DFT results

GaAlBAs3 in P3m1; SevenNet-0 (machine-learned potential); lowest optical-branch frequency at the BZ center (negative for an imaginary mode): 60.44 1/cm
TaPd2Ni in P4/mmm; PET-OMat-S (machine-learned potential); lowest optical-branch frequency at the BZ center (negative for an imaginary mode): 90.31 1/cm
Y2PtCu in Amm2; PET-OMAD-S (machine-learned potential); lowest optical-branch frequency at the BZ center (negative for an imaginary mode): 103.0 1/cm
L12 titanium trialuminide in Pm-3m, +1% uniaxial strain along [110], other dimensions held; HSE12s; lowest optical-branch frequency at the BZ center (negative for an imaginary mode): 265.4 1/cm
NaInSe2 in P-3m1, -2% biaxial strain in the (0001) plane; r²SCAN; lowest optical-branch frequency at the BZ center (negative for an imaginary mode): 106.8 1/cm; direction-averaged optical dielectric constant: 6.495; long-wavelength index of refraction (isotropic average): 2.549
Sr2NbO4 in I4/mmm; MACE-MPA-0 (machine-learned potential); lowest optical-branch frequency at the BZ center (negative for an imaginary mode): 62.22 1/cm
ZnPd3 in I4/mmm; r²SCAN; lowest optical-branch frequency at the BZ center (negative for an imaginary mode): 124.5 1/cm
Si3C in Imm2; GGA-PBEsol; lowest optical-branch frequency at the BZ center (negative for an imaginary mode): 62.71 1/cm
In4NP2As in Amm2; GGA-PBEsol; lowest optical-branch frequency at the BZ center (negative for an imaginary mode): 37.62 1/cm
Ba4PoTe3 in Pm-3m; r²SCAN; lowest optical-branch frequency at the BZ center (negative for an imaginary mode): 38.23 1/cm; direction-averaged optical dielectric constant: 5.477; long-wavelength index of refraction (isotropic average): 2.340; birefringence (n_e − n_o): 0.000
TiRh3 in Pm-3m, -3% uniaxial strain along [111]; r²SCAN; lowest optical-branch frequency at the BZ center (negative for an imaginary mode): 161.2 1/cm
GeBiTe3 in R-3, on the lattice of SiBiTe3; r2SCAN+D3(BJ); lowest optical-branch frequency at the BZ center (negative for an imaginary mode): 29.93 1/cm
Cs6TaNbSe8 in P-43m; GGA-PBEsol; lowest optical-branch frequency at the BZ center (negative for an imaginary mode): -25.46 1/cm; strong-absorption edge at α = 10 × 10⁴ cm⁻¹: 2.454 eV; reflectivity at 589 nm: 22.05 %; real part of the complex refractive index at 589 nm: 2.764; extinction coefficient k at 589 nm: 0.127; real part of the complex refractive index at 193 nm: 1.844
Ga2Al2BP5 in R3m, on the lattice of Ga2Al2BAs5; r²SCAN; lowest optical-branch frequency at the BZ center (negative for an imaginary mode): 63.71 1/cm
Ir5RhSi4 in C2/m, +1.2% biaxial strain in the (001) plane; r²SCAN; lowest optical-branch frequency at the BZ center (negative for an imaginary mode): 77.29 1/cm
TiNi2 in Fd-3m, +1.6% uniaxial strain along [001], other dimensions held; EAM (force field); lowest optical-branch frequency at the BZ center (negative for an imaginary mode): 81.53 1/cm